{"formula": "α-Bi₂SeO₅", "sg": "Aem2", "case": "ε_biax = +1.6% in the (100) plane", "xc": "RS-DDH", "calculated Eg [eV]": 4.42}
{"formula": "B₂S₃", "sg": "P2₁/c", "xc": "r²SCAN+rVV10 shifted to the HSE06 gap", "long-wavelength limit of the optical refractive index n∞": 2.19, "electronic dielectric constant": 4.78, "RI at 589 nm": 2.31, "long-wavelength refractive-index anisotropy": 0.612, "Δn at 589 nm": 0.737, "Abbe no.": 12}